Calculated properties

Formula  Symmetry  Method  Result
Dy2PdGa3  Cm  r²SCAN  unit-cell volume 236.8 Å³; number of atoms in the cell 12
V5RuSi2  P-4m2  r2SCAN+SOC  volume of the conventional unit cell 101.5 Å³; number of atoms in the cell 8